Simulation summary

Crystal & Theory & Unit cell volume (Z = 2) [Å³] & Volume per atom [Å³] \\
\hline
monoclinic V2MnO6 & r2SCAN+U & 203.0 & 11.28 \\